HSE06 predicts that NaCl-type NdP (remark: 4f levels left out) has a calculated band gap of 0.00 eV.

HISS gives SrTlFCl2 in P21/m, #11 (fixed TlCdFCl2 cell) a calculated band gap of 5.51 eV.

HSE06 gives FeMn3S4 in P-43m, #215 a calculated band gap of 2.01 eV.

As measured, SrTiO3 (perovskite, Pm-3m) has a band gap of 3.25 eV (indirect). HSE06 gives SrTiO3 in R-3c a calculated band gap of 3.41 eV.